According to DFT (r2SCAN), CoIr3 (Imm2) has a formation energy relative to the convex hull of 2 meV atom⁻¹, an atomisation energy per atom of 6.52 eV per atom, a DOS at EF of 0.71 per eV per atom, a band-structure Sommerfeld coefficient γ_band of 6.72 mJ/(mol K²), a ρ of 19.39 g/cm^3 and a SOC-corrected formation energy of 0.001 eV per atom.

At the DFT (r2SCAN) level, hexagonal CaNi2Al3 (P6/mmm, hexagonal) shows a formation energy relative to the convex hull of 80 meV atom⁻¹, an atomisation energy per atom of 4.17 eV per atom, a DOS at EF of 0.63 per eV per atom, a band-structure Sommerfeld coefficient γ_band of 8.88 mJ/(mol K²) and a ρ of 4.09 g/cm^3.